First-principles data

When GaScAg₂Se₄ (space group I4̄, No. 82) is calculated with HSE06, the energy of formation is -0.87 eV per atom. We ran r2SCAN+rVV10 on K2ZrTe3 (space group P21/c) and found that its energy of formation is -1.21 eV per atom. We ran r2SCAN+rVV10 on the calcium bismuth antimonide CaBi<sub>2</sub>Sb (space group P4/mmm) and found that its energy of formation is -0.42 eV per atom. We ran rMS-RPBEl on PdAuNiSn2 (space group P3m1) and found that its energy of formation is -0.30 eV per atom. When the gadolinium thulium silver oxide GdTmAg<sub>2</sub>O<sub>4</sub> (space group P-3m1) is calculated with r2SCAN, the energy of formation is -2.47 eV per atom. When CuAgBa₂As₂ (space group P6̄m2, No. 187) is calculated with MS2 (remark: doubtful: it includes the strain energy of another functional's geometry), the energy of formation is -0.77 eV per atom. We ran PBEsol on In<sub>3</sub>Al<sub>5</sub>PAs<sub>7</sub> (space group Pm) and found that its energy of formation is -0.34 eV per atom. We ran rVV10 on NaCd2GaSe2S2 (space group Fmm2) (remark: doubtful: it includes the strain energy of another functional's geometry) and found that its energy of formation is -0.79 eV per atom.